1. orthorhombic Sb5 Se1 [Imm2]: r2SCAN+rVV10 shear modulus 18 GPa, Young's modulus 48 GPa
2. SmNiAs [P-6m2]: r2SCAN meta-GGA shear modulus 55.7 GPa, Young's modulus 144 GPa, Poisson ratio 0.29, density 8.26 g/cm³, hydrostatic bulk modulus 111 GPa, universal anisotropy index 0.14
3. tetragonal Ca1 Se5 Y4 [I4/m]: r2SCAN meta-GGA shear modulus 40.4 GPa, Young's modulus 103 GPa, Poisson ratio 0.28, density 5.44 g/cm³, hydrostatic bulk modulus 77.7 GPa, universal anisotropy index 2.2
4. monoclinic Cu2(CH4N2S)(CN)2 [P21]: r2SCAN meta-GGA shear modulus 9.1 GPa, Young's modulus 23.9 GPa, Poisson ratio 0.32, density 2.50 g/cm³, hydrostatic bulk modulus 19.2 GPa, universal anisotropy index 1.4